Simulation summary

Task: estimate the TM result for famatinite (Cu$_3$SbS$_4$) (+1.6% biaxial strain in the (100) plane).
Answer: N(E) within ~0.2 eV of E$_F$ 0.179 states/eV per atom

Task: estimate the r2SCAN-L result for AlAgLa$_4$ (P4/mmm).
Answer: N(E) within ~0.2 eV of E$_F$ 1.229 states/eV per atom

Task: estimate the DFT (PBEsol) result for Ta4Au (Fmmm) (-3% biaxial strain in the (010) plane, other dimensions held).
Answer: N(E) within ~0.2 eV of E$_F$ 0.845 states/eV per atom, strain energy per atom 49.21 meV atom⁻¹ and average of the two in-plane principal stresses (tension taken as positive) -16.57 GPa

Q: What does DFT (PBEsol) give for AlPt$_2$Y$_3$Mg$_3$(10$\bar{1}$0) (P$\bar{6}$2m) (19.3 Å film) (remark: doubtful)?
A: The N(E) within ~0.2 eV of E$_F$ is 0.749 states/eV per atom.